Crystal; Symmetry; Functional; Result
cubic Mn3Ni2Si (manganese nickel silicide); Fd-3m; DFT-r2SCAN; "E_hull 0.0 meV per atom; cohesive energy (E_coh) 4.35 eV atom⁻¹; electronic density of states at the Fermi level N(EF) 0.53 per eV per atom; band value of the electronic specific heat coefficient 7.50 mJ/(mol K²); D_calc 6.77 g/cc"
BaRh6Ge3Si; P-6m2; DFT-r2SCAN; "E_hull 0.0 meV per atom; cohesive energy (E_coh) 5.34 eV atom⁻¹; electronic density of states at the Fermi level N(EF) 0.39 per eV per atom; band value of the electronic specific heat coefficient 10.1 mJ/(mol K²); D_calc 9.55 g/cc"
monoclinic intermetallic Sc8CuGa2; C2/m; DFT-r2SCAN; "E_hull 68 meV per atom; cohesive energy (E_coh) 4.08 eV atom⁻¹; electronic density of states at the Fermi level N(EF) 0.65 per eV per atom; band value of the electronic specific heat coefficient 16.9 mJ/(mol K²); D_calc 3.99 g/cc"
orthorhombic BaAu2InS4 (barium gold indium sulfide); I222; r²SCAN+rVV10; "E_hull 57 meV per atom; cohesive energy (E_coh) 3.98 eV atom⁻¹; electronic density of states at the Fermi level N(EF) 0.32 per eV per atom; band value of the electronic specific heat coefficient 6.00 mJ/(mol K²); D_calc 6.67 g/cc; DFT+SOC formation energy -0.878 eV atom⁻¹"
ZrCo4B4; P42/n; DFT-r2SCAN; "E_hull 31 meV per atom; cohesive energy (E_coh) 5.94 eV atom⁻¹; electronic density of states at the Fermi level N(EF) 0.22 per eV per atom; band value of the electronic specific heat coefficient 4.68 mJ/(mol K²); D_calc 7.41 g/cc"
tetragonal intermetallic BaPd2Zn9; I41/amd; DFT-r2SCAN; "E_hull 16 meV per atom; cohesive energy (E_coh) 2.31 eV atom⁻¹; electronic density of states at the Fermi level N(EF) 0.52 per eV per atom; band value of the electronic specific heat coefficient 14.6 mJ/(mol K²); D_calc 7.73 g/cc"
rhombohedral CSbTi2; R-3m; DFT-r2SCAN; "E_hull 55 meV per atom; cohesive energy (E_coh) 5.61 eV atom⁻¹; electronic density of states at the Fermi level N(EF) 0.76 per eV per atom; band value of the electronic specific heat coefficient 7.20 mJ/(mol K²); D_calc 6.27 g/cc; DFT+SOC formation energy -0.725 eV atom⁻¹"
Sc6Ni5Ru; Cmmm; DFT-r2SCAN; "E_hull 6 meV per atom; cohesive energy (E_coh) 4.98 eV atom⁻¹; electronic density of states at the Fermi level N(EF) 0.63 per eV per atom; band value of the electronic specific heat coefficient 17.9 mJ/(mol K²); D_calc 5.85 g/cc"
monoclinic Tl8HgO4 (thallium mercury oxide); C2/m; r²SCAN+rVV10; "E_hull 58 meV per atom; cohesive energy (E_coh) 2.95 eV atom⁻¹; electronic density of states at the Fermi level N(EF) 0.007 per eV per atom; band value of the electronic specific heat coefficient 0.23 mJ/(mol K²); D_calc 9.24 g/cc; DFT+SOC formation energy -0.495 eV atom⁻¹"
hexagonal La7Ni5In6Ge3 (lanthanum nickel indium germanide); P-6; DFT-r2SCAN; "E_hull 0.0 meV per atom; cohesive energy (E_coh) 4.34 eV atom⁻¹; electronic density of states at the Fermi level N(EF) 0.53 per eV per atom; band value of the electronic specific heat coefficient 26.2 mJ/(mol K²); D_calc 7.40 g/cc"
trigonal Ca3Mg2Ni2As4 (calcium magnesium nickel arsenide); P-3m1; DFT-r2SCAN; "E_hull 45 meV per atom; cohesive energy (E_coh) 3.74 eV atom⁻¹; electronic density of states at the Fermi level N(EF) 0.37 per eV per atom; band value of the electronic specific heat coefficient 9.7 mJ/(mol K²); D_calc 4.24 g/cc"
monoclinic Sc5NpN6 (scandium neptunium nitride); C2/m; DFT-r2SCAN; "E_hull 32 meV per atom; cohesive energy (E_coh) 6.48 eV atom⁻¹; electronic density of states at the Fermi level N(EF) 0.18 per eV per atom; band value of the electronic specific heat coefficient 5.0 mJ/(mol K²); D_calc 6.28 g/cc; DFT+SOC formation energy -2.049 eV atom⁻¹"